| formula | symmetry | functional | remark | result |
|---|---|---|---|---|
| LiSbS2 | C2/m | r2SCAN+rVV10 | - | volume of the conventional unit cell 351.4 Å³; number of formula units Z 4 |
| Pd2Al | C2/m | HISS | - | volume of the conventional unit cell 172.8 Å³; number of formula units Z 4 |
| SrPt2Si | Cmcm | PBE | - | volume of the conventional unit cell (16 atoms) 333.8 Å³; volume per atom 20.86 Å³ |
| Ru2Co5 | R-3m | r²SCAN | - | volume of the conventional unit cell (hexagonal axes) 250.0 Å³; number of atoms in the cell 21 |
| CaIr2B2 | Fddd | r2SCAN+rVV10 | - | volume of the conventional unit cell (Z = 8) 581.6 Å³ |
| CaY4S6 | Cmcm | r²SCAN | - | volume of the conventional unit cell 1003 Å³; number of atoms in the cell 44 |
| PrPdSb | P63/mmc | r²SCAN | - | volume of the conventional unit cell 149.1 Å³; number of formula units Z 2 |
| TaW2 | Cmmm | r²SCAN | - | volume of the conventional unit cell 197.6 Å³; number of formula units Z 4; volume per atom 16.47 Å³ |
| CdHgAsBr | Pmma | rVV10 | - | volume of the conventional unit cell (16 atoms) 510.6 Å³; volume per atom 31.91 Å³ |
| PtNb2S4Se2 | C2/m | vdW-DF-C09 | - | volume of the conventional unit cell 348.5 Å³; number of formula units Z 2 |
| AuSb | Fm-3m | r²SCAN | - | volume of the conventional unit cell (8 atoms) 185.2 Å³ |
| La2CoO3F3 | C2/c | r²SCAN | - | volume of the conventional unit cell 462.2 Å³; number of formula units Z 4 |
| FeRh4 | I4/mmm | r²SCAN | not the ground state | volume of the conventional unit cell 135.4 Å³; number of formula units Z 2; volume per atom 13.54 Å³ |
| CaCo2Ga2 | I4/mmm | MS0 | - | volume of the conventional unit cell (Z = 2) 161.9 Å³ |
| CsCl-type cobalt aluminide | - | revPBE | - | volume of the conventional unit cell (Z = 1) 23.73 Å³ |
| TlSnI3 (thallium tin triiodide) | R-3 | LDA | - | volume of the conventional unit cell (hexagonal axes, Z = 6) 1253 Å³ |